Simulation summary

crystal & space group & system & theory & remark & net magnetic moment μ [μ_B/atom] & experiment \\
\hline
CrPtPd6 & P4/mmm & - & r²SCAN & - & 0.3 & - \\
MnFe3CoNi & P4mm & (110) surface, 5.2 Å film & HSEsol & - & 2.6 & - \\
tetragonal ScMnRuSi2 (100) surface & I-4m2, no. 119 & 3.9 Å thin film & HSE & - & 0.8 & - \\
Ba5Si & C2/m & - & r²SCAN & - & 0.0 & - \\
monoclinic Na2PaU2S6 & C2/m, no. 12 & - & r²SCAN+rVV10 & - & 0.6 & - \\
tetragonal Ti2SiN4 & P-42m, no. 111 & - & r²SCAN & - & 0.0 & - \\
tetragonal U2SbTe & P4/mmm, no. 123 & - & r²SCAN & - & 0.0 & - \\
ReOs2 & Cmcm & - & r²SCAN & - & 0.0 & - \\
trigonal Sn7Ge3 & P-3, no. 147 & - & r²SCAN & - & 0.0 & - \\
half-Heusler GdPdBi (110) surface & - & 11.8 Å thin film & PBEsol+U & - & 2.3 & - \\
MnIr4 & I4/m & - & GGA-PBEsol & not the ground state & 0.4 & - \\
tetragonal Mn2As & P4/nmm, no. 129 & +2% uniaxial strain parallel to [100] & mTASK & - & 2.8 & - \\
tetragonal TiCoCu & I4mm, no. 107 & at 2.5 GPa & TM & - & 0.2 & - \\
trigonal VSn2PtS8 & P-3m1, no. 164 & FM ordering & TM & - & 0.1 & - \\
monoclinic VO2(IO3) & Pc, no. 7 & - & r²SCAN+D4 & - & 0.0 & - \\
tetragonal Cd2AsI & I-42d, no. 122 & - & r²SCAN+rVV10 & - & 0.0 & - \\
Li3InU3Se8 & R-3m & - & r²SCAN & - & 0.5 & - \\
monoclinic BiTeS & C2/m, no. 12 & - & r²SCAN+rVV10 & - & 0.0 & - \\
La3SiN4F & Pnma & - & r²SCAN & - & 0.0 & - \\
rhombohedral YNi3 & R-3m, no. 166 & - & DFT-LDA & - & 0.0 & saturation moment per atom 0.03 μB (magnetic measurement) \\
Y2CrTeO8 & Cmmm & - & r²SCAN & - & 0.2 & - \\
orthorhombic KEuF4 & Pnma, no. 62 & - & r²SCAN & - & 1.0 & - \\
orthorhombic K5DyO4 & Pmmn, no. 59 & - & HSE & 4f moments left out & 0.0 & - \\
orthorhombic CuTa4Te4 & Pbam, no. 55 & - & rev-vdW-DF2 & - & 0.0 & - \\